Simulation summary

Crystal, Symmetry, Method, Result
tetragonal ThCu2Sn2, "P4/nmm, no. 129", r2SCAN, imaginary part of the dielectric constant due to interband transitions at 0.5 eV 75; imaginary part of the dielectric constant due to interband transitions at 0.75 eV 47; imaginary part of the dielectric constant due to interband transitions at 1 eV 36; imaginary part of the dielectric constant due to interband transitions at 1.25 eV 34; imaginary part of the dielectric constant due to interband transitions at 1.5 eV 27; imaginary part of the dielectric constant due to interband transitions at 2 eV 23
rhombohedral La5BiSb4, "R-3m, no. 166", r²SCAN+rVV10, imaginary part of the dielectric constant due to interband transitions at 0.5 eV 6.1; imaginary part of the dielectric constant due to interband transitions at 0.75 eV 12; imaginary part of the dielectric constant due to interband transitions at 1 eV 12; imaginary part of the dielectric constant due to interband transitions at 1.25 eV 12; imaginary part of the dielectric constant due to interband transitions at 1.5 eV 11; imaginary part of the dielectric constant due to interband transitions at 2 eV 9.3
tetragonal Pt9Cu2Au, "P4/mmm, no. 123", r2SCAN, imaginary part of the dielectric constant due to interband transitions at 3 eV 9.6; imaginary part of the dielectric constant due to interband transitions at 5 eV 4.5
orthorhombic Sc6Pd5Au, "Cmmm, no. 65", r2SCAN, imaginary part of the dielectric constant due to interband transitions at 3 eV 4.9; imaginary part of the dielectric constant due to interband transitions at 5 eV 13
orthorhombic Sr2Au3Al, "Pmm2, no. 25", r2SCAN, imaginary part of the dielectric constant due to interband transitions at 0.5 eV 73; imaginary part of the dielectric constant due to interband transitions at 0.75 eV 44; imaginary part of the dielectric constant due to interband transitions at 1 eV 27; imaginary part of the dielectric constant due to interband transitions at 1.25 eV 21; imaginary part of the dielectric constant due to interband transitions at 1.5 eV 13; imaginary part of the dielectric constant due to interband transitions at 2 eV 6.7
orthorhombic Ba3Ca4Ag4, "Immm, no. 71", r2SCAN, imaginary part of the dielectric constant due to interband transitions at 0.5 eV 74; imaginary part of the dielectric constant due to interband transitions at 0.75 eV 45; imaginary part of the dielectric constant due to interband transitions at 1 eV 29; imaginary part of the dielectric constant due to interband transitions at 1.25 eV 20; imaginary part of the dielectric constant due to interband transitions at 1.5 eV 15; imaginary part of the dielectric constant due to interband transitions at 2 eV 5.9
tetragonal ZrNiPtZn, "I-4m2, no. 119", r2SCAN, imaginary part of the dielectric constant due to interband transitions at 0.5 eV 61; imaginary part of the dielectric constant due to interband transitions at 0.75 eV 46; imaginary part of the dielectric constant due to interband transitions at 1 eV 32; imaginary part of the dielectric constant due to interband transitions at 1.25 eV 24; imaginary part of the dielectric constant due to interband transitions at 1.5 eV 27; imaginary part of the dielectric constant due to interband transitions at 2 eV 25
La2Pt3AgGa4, P-4m2, r2SCAN, imaginary part of the dielectric constant due to interband transitions at 3 eV 7.0; imaginary part of the dielectric constant due to interband transitions at 5 eV 7.3
orthorhombic Y6In5Ga, "Cmmm, no. 65", r2SCAN, imaginary part of the dielectric constant due to interband transitions at 3 eV 11; imaginary part of the dielectric constant due to interband transitions at 5 eV 5.9
AgInSn, Ima2, r2SCAN, imaginary part of the dielectric constant due to interband transitions at 0.5 eV 149; imaginary part of the dielectric constant due to interband transitions at 0.75 eV 97; imaginary part of the dielectric constant due to interband transitions at 1 eV 65; imaginary part of the dielectric constant due to interband transitions at 1.25 eV 44; imaginary part of the dielectric constant due to interband transitions at 1.5 eV 37; imaginary part of the dielectric constant due to interband transitions at 2 eV 23
orthorhombic Y5Ge6, "Cmmm, no. 65", r2SCAN, imaginary part of the dielectric constant due to interband transitions at 3 eV 16; imaginary part of the dielectric constant due to interband transitions at 5 eV 8.7
orthorhombic Sr3Ga8, "Immm, no. 71", r2SCAN, imaginary part of the dielectric constant due to interband transitions at 3 eV 14; imaginary part of the dielectric constant due to interband transitions at 5 eV 6.0
tetragonal CaPt2InGe, "P4/nmm, no. 129", r2SCAN, imaginary part of the dielectric constant due to interband transitions at 0.5 eV 76; imaginary part of the dielectric constant due to interband transitions at 0.75 eV 47; imaginary part of the dielectric constant due to interband transitions at 1 eV 28; imaginary part of the dielectric constant due to interband transitions at 1.25 eV 19; imaginary part of the dielectric constant due to interband transitions at 1.5 eV 15; imaginary part of the dielectric constant due to interband transitions at 2 eV 12
Ni3RhZn4, Pmmm, r2SCAN, imaginary part of the dielectric constant due to interband transitions at 3 eV 8.0; imaginary part of the dielectric constant due to interband transitions at 5 eV 9.1
rhombohedral Ga2BiAs, "R3m, no. 160", r²SCAN+rVV10, imaginary part of the dielectric constant due to interband transitions at 3 eV 14; imaginary part of the dielectric constant due to interband transitions at 5 eV 9.3
tetragonal Ba2Zn4Sn3Bi, "P-4m2, no. 115", r2SCAN, imaginary part of the dielectric constant due to interband transitions at 0.5 eV 37; imaginary part of the dielectric constant due to interband transitions at 0.75 eV 25; imaginary part of the dielectric constant due to interband transitions at 1 eV 14; imaginary part of the dielectric constant due to interband transitions at 1.25 eV 11; imaginary part of the dielectric constant due to interband transitions at 1.5 eV 15; imaginary part of the dielectric constant due to interband transitions at 2 eV 25
La3Rh4In2, C2/m, r2SCAN, imaginary part of the dielectric constant due to interband transitions at 3 eV 14; imaginary part of the dielectric constant due to interband transitions at 5 eV 6.4
rhombohedral Ti2Ir3In2, "R-3m, no. 166", r2SCAN, imaginary part of the dielectric constant due to interband transitions at 0.5 eV 27; imaginary part of the dielectric constant due to interband transitions at 0.75 eV 22; imaginary part of the dielectric constant due to interband transitions at 1 eV 21; imaginary part of the dielectric constant due to interband transitions at 1.25 eV 17; imaginary part of the dielectric constant due to interband transitions at 1.5 eV 15; imaginary part of the dielectric constant due to interband transitions at 2 eV 17
cubic RhPdZnGa, "F-43m, no. 216", r2SCAN, imaginary part of the dielectric constant due to interband transitions at 3 eV 8.9; imaginary part of the dielectric constant due to interband transitions at 5 eV 5.2
tetragonal LaPd2Zn9, "I41/amd, no. 141", r2SCAN, imaginary part of the dielectric constant due to interband transitions at 0.5 eV 130; imaginary part of the dielectric constant due to interband transitions at 0.75 eV 66; imaginary part of the dielectric constant due to interband transitions at 1 eV 43; imaginary part of the dielectric constant due to interband transitions at 1.25 eV 37; imaginary part of the dielectric constant due to interband transitions at 1.5 eV 32; imaginary part of the dielectric constant due to interband transitions at 2 eV 20
hexagonal ZrCuSn, "P63/mmc, no. 194", r2SCAN, imaginary part of the dielectric constant due to interband transitions at 0.5 eV 21; imaginary part of the dielectric constant due to interband transitions at 0.75 eV 29; imaginary part of the dielectric constant due to interband transitions at 1 eV 31; imaginary part of the dielectric constant due to interband transitions at 1.25 eV 27; imaginary part of the dielectric constant due to interband transitions at 1.5 eV 23; imaginary part of the dielectric constant due to interband transitions at 2 eV 17
tetragonal BaMg2AgZn, "I4mm, no. 107", r2SCAN, imaginary part of the dielectric constant due to interband transitions at 0.5 eV 75; imaginary part of the dielectric constant due to interband transitions at 0.75 eV 52; imaginary part of the dielectric constant due to interband transitions at 1 eV 32; imaginary part of the dielectric constant due to interband transitions at 1.25 eV 23; imaginary part of the dielectric constant due to interband transitions at 1.5 eV 16; imaginary part of the dielectric constant due to interband transitions at 2 eV 13
Ag3In4, P6/mmm, r2SCAN, imaginary part of the dielectric constant due to interband transitions at 0.5 eV 125; imaginary part of the dielectric constant due to interband transitions at 0.75 eV 92; imaginary part of the dielectric constant due to interband transitions at 1 eV 69; imaginary part of the dielectric constant due to interband transitions at 1.25 eV 34; imaginary part of the dielectric constant due to interband transitions at 1.5 eV 24; imaginary part of the dielectric constant due to interband transitions at 2 eV 13
orthorhombic ScCu6Al6, "Immm, no. 71", r2SCAN, imaginary part of the dielectric constant due to interband transitions at 0.5 eV 66; imaginary part of the dielectric constant due to interband transitions at 0.75 eV 43; imaginary part of the dielectric constant due to interband transitions at 1 eV 29; imaginary part of the dielectric constant due to interband transitions at 1.25 eV 30; imaginary part of the dielectric constant due to interband transitions at 1.5 eV 26; imaginary part of the dielectric constant due to interband transitions at 2 eV 20
Pd7Ge2Te, I4/mmm, r2SCAN, imaginary part of the dielectric constant due to interband transitions at 3 eV 11; imaginary part of the dielectric constant due to interband transitions at 5 eV 6.6
orthorhombic SrRhSb2, "Cmcm, no. 63", r²SCAN+rVV10, imaginary part of the dielectric constant due to interband transitions at 3 eV 7.8; imaginary part of the dielectric constant due to interband transitions at 5 eV 8.4
monoclinic Ba2Pt6GaSn, "C2/m, no. 12", r2SCAN, imaginary part of the dielectric constant due to interband transitions at 3 eV 12; imaginary part of the dielectric constant due to interband transitions at 5 eV 4.9
orthorhombic SmTe3 (samarium tritelluride), "Cmcm, no. 63", r²SCAN+rVV10, imaginary part of the dielectric constant due to interband transitions at 3 eV 7.7; imaginary part of the dielectric constant due to interband transitions at 5 eV 9.9
cubic Li2PtIn, "F-43m, no. 216", r2SCAN, imaginary part of the dielectric constant due to interband transitions at 3 eV 5.3; imaginary part of the dielectric constant due to interband transitions at 5 eV 6.3
hexagonal ZrFe6Sn6, "P6/mmm, no. 191", r2SCAN, imaginary part of the dielectric constant due to interband transitions at 3 eV 20; imaginary part of the dielectric constant due to interband transitions at 5 eV 10
orthorhombic WNiB, "Pnma, no. 62", r2SCAN, imaginary part of the dielectric constant due to interband transitions at 3 eV 21; imaginary part of the dielectric constant due to interband transitions at 5 eV 11
orthorhombic NbNiPd2, "Pmmn, no. 59", r2SCAN, imaginary part of the dielectric constant due to interband transitions at 0.5 eV 38; imaginary part of the dielectric constant due to interband transitions at 0.75 eV 29; imaginary part of the dielectric constant due to interband transitions at 1 eV 29; imaginary part of the dielectric constant due to interband transitions at 1.25 eV 29; imaginary part of the dielectric constant due to interband transitions at 1.5 eV 35; imaginary part of the dielectric constant due to interband transitions at 2 eV 36